Calculated properties

Q: What does r2SCAN give for Mg2Ag3Sn [P2/m]?
A: The permittivity at 633 nm (ε1) is -18 and the permittivity at 633 nm (ε2) is 28.

Task: estimate the r2SCAN result for Y3Mg3RhAl2 [P-62m].
Answer: permittivity at 633 nm (ε1) -7.2 and permittivity at 633 nm (ε2) 22

Q: What does r2SCAN give for Sr2Rh4ZnSn3 [P-4m2]?
A: The permittivity at 633 nm (ε1) is -5.7 and the permittivity at 633 nm (ε2) is 16.

Task: estimate the r2SCAN result for Sr4Ir2Zn3 [C2/m].
Answer: permittivity at 633 nm (ε1) -2.5 and permittivity at 633 nm (ε2) 11